Computed values

When ScGaSi2O7 (space group C2) is calculated with PET-OMAD-S (machine-learned potential), the conventional cell volume (Z = 2) is 239.3 Å³.
We ran r²SCAN+D3(BJ) on fluorite-type SrCl2 (space group Fm-3m) and found that its conventional cell volume (12 atoms) is 336.5 Å³.
When Mn3Ga9Si (space group P63/mmc) is calculated with r²SCAN, the conventional cell volume (26 atoms) is 392.6 Å³.
When ordered Ba0.5Ca0.5HgO2 (space group P4/mmm) is calculated with PBE, the conventional cell volume (8 atoms) is 138.5 Å³ and the volume per atom is 17.31 Å³.